Simulation summary

Calculations on LaAlO3/YAl0.75Sc0.25O3 on LaAlO3(001) with a dielectric-dependent hybrid with spin–orbit coupling yield a valence band offset of LaAlO3 with respect to YAl0.75Sc0.25O3 of 0.115 eV, a computed E_g(LaAlO3) of 5.680 eV and a computed E_g(YAl0.75Sc0.25O3) of 7.420 eV.

Calculations on the BiScO3/SrZr0.25Sn0.75O3 interface, strained to SrZr0.25Sn0.75O3 (001) with a dielectric-dependent hybrid with spin–orbit coupling yield a valence band offset of BiScO3 with respect to SrZr0.25Sn0.75O3 of 1.261 eV, a computed E_g(BiScO3) of 3.458 eV and a computed E_g(SrZr0.25Sn0.75O3) of 5.327 eV.

With a dielectric-dependent hybrid with spin–orbit coupling, we obtain for NaTaO3/KTaO3 on AgTa0.75Nb0.25O3(001) a valence band offset of NaTaO3 with respect to KTaO3 of -0.048 eV, a computed E_g(NaTaO3) of 4.349 eV and a computed E_g(KTaO3) of 3.831 eV.

With a dielectric-dependent hybrid with spin–orbit coupling, we obtain for the β-Al0.5In0.25Ga1.25O3/β-(Al0.25Ga0.75)2O3 interface, strained to β-(Al0.25Ga0.75)2O3 (−201) (remark: this method failed a lab check: barrier for holes) a valence band offset of β-Al0.5In0.25Ga1.25O3 with respect to β-(Al0.25Ga0.75)2O3 of 0.233 eV.

With a dielectric-dependent hybrid with spin–orbit coupling, we obtain for PbTiO3/K0.5Ag0.5TaO3 on PbTiO3(001) a valence band offset of PbTiO3 with respect to K0.5Ag0.5TaO3 of 0.899 eV, a computed E_g(PbTiO3) of 2.467 eV and a computed E_g(K0.5Ag0.5TaO3) of 3.589 eV.

With a dielectric-dependent hybrid with spin–orbit coupling, we obtain for the LaScO3/KTa0.75Sb0.25O3 interface, strained to SrHfO3 (001) a valence band offset of LaScO3 with respect to KTa0.75Sb0.25O3 of 0.155 eV, a computed E_g(LaScO3) of 6.132 eV and a computed E_g(KTa0.75Sb0.25O3) of 3.881 eV.

With HSE06 with spin–orbit coupling, we obtain for the Cd0.5Mg0.5S0.6875Te0.3125/InP interface, strained to InP (110) a valence band offset of Cd0.5Mg0.5S0.6875Te0.3125 with respect to InP of -0.289 eV, a computed E_g(Cd0.5Mg0.5S0.6875Te0.3125) of 1.953 eV and a computed E_g(InP) of 1.384 eV.

With a dielectric-dependent hybrid with spin–orbit coupling, we obtain for β-Ga2O3/β-Al0.5In0.25Ga1.25O3 on β-AlGaO3(010) (remark: this method failed a lab check: barrier for holes) a valence band offset of β-Ga2O3 with respect to β-Al0.5In0.25Ga1.25O3 of -0.176 eV.

With a dielectric-dependent hybrid with spin–orbit coupling, we obtain for the LaScO3/BaSnO3 interface, strained to LaScO3 (001) a valence band offset of LaScO3 with respect to BaSnO3 of 0.527 eV, a computed E_g(LaScO3) of 6.17 eV and a computed E_g(BaSnO3) of 3.43 eV.

With HSE06 with spin–orbit coupling, we obtain for the InGaAs (In content 31.25%)/ZnSeTe (Te content 25%) interface, strained to InP (110) a valence band offset of In0.3125Ga0.6875As with respect to ZnSe0.75Te0.25 of 0.597 eV, a computed E_g(In0.3125Ga0.6875As) of 0.537 eV and a computed E_g(ZnSe0.75Te0.25) of 1.716 eV.

With HSE06 with spin–orbit coupling, we obtain for ZnS0.0625Se0.9375/GaAs0.75Sb0.25 on GaAs(110) a valence band offset of ZnS0.0625Se0.9375 with respect to GaAs0.75Sb0.25 of -1.359 eV, a computed E_g(ZnS0.0625Se0.9375) of 2.326 eV and a computed E_g(GaAs0.75Sb0.25) of 0.959 eV.

With a dielectric-dependent hybrid with spin–orbit coupling, we obtain for SrZr0.5Ti0.5O3/SrSn0.25Ti0.75O3 on SrTiO3(001) a valence band offset of SrZr0.5Ti0.5O3 with respect to SrSn0.25Ti0.75O3 of -0.172 eV, a computed E_g(SrZr0.5Ti0.5O3) of 4.705 eV and a computed E_g(SrSn0.25Ti0.75O3) of 3.813 eV.